Simulation summary

With r2SCANh, we obtain for Ta₂O₂(Se₂O₅)(SeO₃)₂ (Pc) a unit cell volume (38 atoms) of 540.0 Å³.

Calculations on PbU₂O₄Cl₄ (C2/m) with r2SCAN+rVV10 yield a unit cell volume (44 atoms) of 993.1 Å³ and a volume per atom of 22.57 Å³.

With r2SCAN+U+rVV10, we obtain for KNiRuCl₆ (P312) a unit cell volume of 226.7 Å³ and a number of formula units Z of 1.

With rev-vdW-DF2, we obtain for LiGaSe₂ (Ibam) a unit cell volume (Z = 4) of 354.8 Å³ and a volume per atom of 22.18 Å³.